1. gallium orthotantalate (GaTaO4) (#65): DFT-PBEsol min. optical phonon freq. at Γ (imag. as negative) 97.13 cm-1, average ε∞ 5.155, orientation-averaged linear thermal expansion coefficient αL(300 K) 5.398 10⁻⁶/K, overall Grueneisen parameter (T = 300 K) 1.097, constant-pressure heat capacity at 300 K 113.58 J/(mol K), entropy (298.15 K) 113.76 J/(mol K)
2. intermetallic MnCoAl12 (#38): DFT-r2SCAN formation energy relative to the convex hull 27 meV per atom, energy of cohesion 3.80 eV per atom, density of states at the Fermi energy 0.26 per eV per atom, Sommerfeld constant without mass enhancement 8.5 mJ/(mol K²), density 3.50 g/cm^3
3. Ti6TaRh5 (Immm): DFT-r2SCAN formation energy relative to the convex hull 18 meV per atom, energy of cohesion 5.97 eV per atom, density of states at the Fermi energy 0.67 per eV per atom, Sommerfeld constant without mass enhancement 19.0 mJ/(mol K²), density 9.06 g/cm^3, formation energy with SOC -0.696 eV per atom
4. Y2Mn5B4 (Fmmm): DFT-r2SCAN formation energy relative to the convex hull 89 meV per atom, energy of cohesion 4.78 eV per atom, density of states at the Fermi energy 0.41 per eV per atom, Sommerfeld constant without mass enhancement 10.8 mJ/(mol K²), density 5.93 g/cm^3
5. ordered ZnGa2.5Al0.5 (#71): DFT-r2SCAN formation energy relative to the convex hull 117 meV per atom, energy of cohesion 2.47 eV per atom, density of states at the Fermi energy 0.30 per eV per atom, Sommerfeld constant without mass enhancement 2.88 mJ/(mol K²), density 6.35 g/cm^3
6. lanthanum zinc sulfide La2ZnS4 (#62): r²SCAN+rVV10 vibrational entropy S_vib at T = 50 K 32.2 J/(mol K), vibrational entropy S_vib at T = 100 K 86.1 J/(mol K), vibrational entropy S_vib at T = 200 K 176.4 J/(mol K), vibrational entropy S_vib at T = 298 K 238.7 J/(mol K), vibrational entropy S_vib at T = 600 K 356.3 J/(mol K), vibrational entropy S_vib at T = 1000 K 444.5 J/(mol K)
7. anhydrous calcium sulfate (CaSO4) (#14): a learned potential, harmonic, on a structure that the potential relaxed and DFT didn't MLIP vibrational entropy S_vib at 298 K 108.0 J/(mol K) [lab value: CaSO4 (insoluble form, Cmcm): standard entropy = 106.7 J/(mol K) (298 K)]
8. intermetallic FeRhPtCu (#216): DFT-r2SCAN formation energy relative to the convex hull 8 meV per atom, energy of cohesion 5.15 eV per atom, density of states at the Fermi energy 0.27 per eV per atom, Sommerfeld constant without mass enhancement 2.56 mJ/(mol K²), density 13.02 g/cm^3, formation energy with SOC -0.224 eV per atom
9. CAS2 (CaAl2Si2O8) (#165): DFT-r2SCAN isochoric heat capacity CV at T = 50 K 21 J/(mol K), isochoric heat capacity CV at T = 100 K 73 J/(mol K), isochoric heat capacity CV at T = 200 K 153 J/(mol K), isochoric heat capacity CV at T = 298 K 207 J/(mol K), isochoric heat capacity CV at T = 600 K 280 J/(mol K), isochoric heat capacity CV at T = 1000 K 307 J/(mol K) [lab value: CaAl2Si2O8 (anorthite, P-1): heat capacity = 207 J/(mol K)]
10. intermetallic LiNiPt2 (#65): DFT-r2SCAN formation energy relative to the convex hull 22 meV per atom, energy of cohesion 4.79 eV per atom, density of states at the Fermi energy 0.55 per eV per atom, Sommerfeld constant without mass enhancement 5.16 mJ/(mol K²), density 14.59 g/cm^3, formation energy with SOC -0.374 eV per atom
11. Sr3Ir2Ge2 (Pbcm): DFT-r2SCAN formation energy relative to the convex hull 0.0 meV per atom, energy of cohesion 4.55 eV per atom, density of states at the Fermi energy 0.41 per eV per atom, Sommerfeld constant without mass enhancement 6.72 mJ/(mol K²), density 7.78 g/cm^3, formation energy with SOC -0.619 eV per atom
12. silver oxide Ag3O (#162): DFT-r2SCAN density at 300 K 9.10 g/cm^3, static bulk modulus 111 GPa, bulk modulus at 0 K 108 GPa, bulk modulus at 300 K 102 GPa, isobaric heat capacity at 300 K 96.8 J/(mol K), specific heat c at T = 300 K 0.286 J/(g K)
13. intermetallic NiPt6Ga2 (#12): DFT-r2SCAN formation energy relative to the convex hull 66 meV per atom, energy of cohesion 5.31 eV per atom, density of states at the Fermi energy 0.59 per eV per atom, Sommerfeld constant without mass enhancement 12.51 mJ/(mol K²), density 17.24 g/cm^3, formation energy with SOC -0.346 eV per atom
14. intermetallic Sc2Zn2In (#65): DFT-r2SCAN formation energy relative to the convex hull 13 meV per atom, energy of cohesion 3.13 eV per atom, density of states at the Fermi energy 0.75 per eV per atom, Sommerfeld constant without mass enhancement 8.85 mJ/(mol K²), density 5.80 g/cm^3
15. Hf4CN (#74): DFT-r2SCAN formation energy relative to the convex hull 52 meV per atom, energy of cohesion 7.34 eV per atom, density of states at the Fermi energy 0.61 per eV per atom, Sommerfeld constant without mass enhancement 8.70 mJ/(mol K²), density 12.91 g/cm^3, formation energy with SOC -1.030 eV per atom
16. Cd2(SO4)(OH)2 (C2/c): DFT-r2SCAN vibrational entropy S_vib at T = 50 K 25 J/(mol K), vibrational entropy S_vib at T = 100 K 70 J/(mol K), vibrational entropy S_vib at T = 200 K 147 J/(mol K), vibrational entropy S_vib at T = 298 K 210 J/(mol K), vibrational entropy S_vib at T = 600 K 352 J/(mol K), vibrational entropy S_vib at T = 1000 K 473 J/(mol K)